DFT results

We ran r²SCAN on Ge₆HBr₅ [P3m1] and found that its smallest splitting between the lowest and next conduction bands near the conduction band minimum is 0.05 eV, its minimum VB1–VB2 splitting over states near the VBM is 0.00 eV, its splitting between the spin-up and spin-down conduction band minima is 0.00 eV, its abs(E_v↑ − E_v↓) is 0.00 eV and its average in-plane electron effective mass (r2SCAN) is 0.11 m_e. We ran r2SCAN+rVV10 on Na₂PdCl₅ [P1̄] and found that its smallest splitting between the lowest and next conduction bands near the conduction band minimum is 0.15 eV and its minimum VB1–VB2 splitting over states near the VBM is 0.07 eV. When ZnIn₂ZrS₅ [P3m1] is calculated with r2SCAN+rVV10, the smallest splitting between the lowest and next conduction bands near the conduction band minimum is 1.56 eV, the minimum VB1–VB2 splitting over states near the VBM is 0.00 eV, the average effective mass of the heavier carrier is 0.99 m_e and the electron–hole directional contrast is 1.0. When Y₂Se₃Br [C2/m] is calculated with r²SCAN, the smallest splitting between the lowest and next conduction bands near the conduction band minimum is 1.07 eV, the minimum VB1–VB2 splitting over states near the VBM is 0.12 eV, the lightest in-plane electron effective mass (r2SCAN) is 0.19 m_e and the ratio of maximum to minimum in-plane electron effective mass in r2SCAN is 67.0.